Calculated properties

* intermetallic Mn$_2$CoSn$_3$ (space group Cmmm): r2SCAN cell volume 231.1 Å³, number of atoms in the cell 12, volume per atom 19.26 Å³
* lithium tantalum niobium oxide Li$_2$TaNbO$_6$ (space group R3): PBEsol cell volume (hexagonal axes) 314.0 Å³, number of formula units Z 3
* Ti2NbIn (space group P4/mmm): MACE-MPA-0 (machine-learned potential) cell volume 73.96 Å³, number of formula units Z 1
* Ag3ZnIn (space group P21/m): r2SCAN cell volume (10 atoms) 176.5 Å³
* intermetallic Y$_2$FeCo$_3$ (space group R$\bar{3}$m): PET-OMat-S (machine-learned potential) cell volume (hexagonal axes, 18 atoms) 278.0 Å³
* copper zinc gallium sulfide CuZnGaS$_3$ (space group Cm): PET-OMat-S (machine-learned potential) cell volume (Z = 4) 468.2 Å³, volume per atom 19.51 Å³
* dipotassium molybdate (K$_2$MoO$_4$) (space group C2/m): PBE cell volume 535.6 Å³, number of formula units Z 4
* CdZn4Se5 (space group I-4m2): HSE06 cell volume 485.4 Å³, number of formula units Z 2